First-principles data

Within r²SCAN, ZnGa (Cmcm) is found to have a rigidity modulus of 26 GPa and a Young's modulus E of 69 GPa.
Within r²SCAN, the zinc platinum oxide Zn<sub>2</sub>Pt<sub>2</sub>O<sub>7</sub> (#227) is found to have a MFA critical temperature T<sub>c</sub> of 197 K, a paramagnetic Curie temperature θ<sub>p</sub> of 184 K and a magnon energy bandwidth of 406 meV.
Within r²SCAN, the strontium molybdenum nickel phosphide SrMoNiP<sub>2</sub> (#119) is found to have a maximum ρλ over the transport axes of 27.0 ×10⁻¹⁶ Ω m².
Within r²SCAN, SbP<sub>4</sub>O<sub>12</sub> (#4) is found to have a V/N of 15 A^3/atom.